Simulation summary

Task: estimate the r2SCAN result for LuOH (R-3m, rhombohedral).
Answer: reciprocal of the direction-averaged inverse hole effective mass 0.826 m₀

Q: What does r2SCAN give for Ti2HfZrRh12 (I4/mmm) (on the lattice of Sc2HfZrRh12)?
A: The density of states within about 0.4 eV of the Fermi energy is 0.885 states/eV per atom.

Q: What does HISS give for Cu-site Zn in V₃Cu₂ (I4/mmm, tetragonal) (1 in 10)?
A: The density of states within about 0.4 eV of the Fermi energy is 0.475 states/eV per atom.

Q: What does rVV10 give for CeOs₄P₁₂ (Im-3, cubic)?
A: The m_spin(Ce) is 0.00 Bohr magnetons.